MgFe4P2 (Pnnm), (121) surface by r2SCAN => electron work function 4.21 eV
orthorhombic Al10Ru2Gd (110) surface (Cmcm), top layer Al (out of 3 Al), then 2 Al by r2SCAN => electron work function 4.40 eV
D1a Ni4W (231) surface, ISPIN = 1 by r2SCAN => electron work function 4.84 eV
B2 RuZr (110) surface (Pm-3m), top layer RuZr, then RuZr by r2SCAN => electron work function 4.19 eV
monoclinic WVP4 (20-1) surface (Cm), top layer P, then P and W by r2SCAN => electron work function 5.45 eV
MnSeTe, sheet by mTASK (remark: doubtful) => electron work function 4.58 eV
τ-manganese aluminum (100) surface, top layer Mn, then Al by r2SCAN => electron work function 3.90 eV
hexagonal In3AgRh2Y3 (11-20) surface (P-62m), top layer 2 In, then Rh2Ag by r2SCAN => electron work function 4.03 eV
tetragonal Ni2Co2Ca (101) surface (I4/mmm) by r2SCAN => electron work function 3.05 eV
Zr4CO (P2/m), (001) surface, ending in half a plane of O over Zr by r2SCAN => electron work function 3.59 eV
tetragonal BiSr3F4 (101) surface (P4/mmm) by r2SCAN => electron work function 2.98 eV
tetragonal VScP (101) surface (P4/nmm), top layer Sc, then Sc by r2SCAN => electron work function 3.50 eV